{"formula": "HgBeSe2", "sg": "I-42d, tetragonal", "xc": "HSE06", "cell volume V (Z = 4) [Å³]": 356.3}